Computed values

K4SeS (space group P4/mmm) by PET-OMat-S+D3(BJ) (machine-learned potential) -> unit cell volume 209.0 Å³, number of formula units Z 1, volume per atom 34.83 Å³
Si2HCl5 (space group P21/c) by PET-OMAD-S+D3(BJ) (machine-learned potential) -> unit cell volume 778.3 Å³, number of atoms in the cell 32
La6Co2N (space group C2/m, monoclinic) by GGA-PBEsol -> unit cell volume 494.9 Å³, number of formula units Z 2
Tl2Te (space group P-3m1) by PET-OMAD-S (machine-learned potential) -> cell volume 100.5 Å³, number of atoms in the cell 3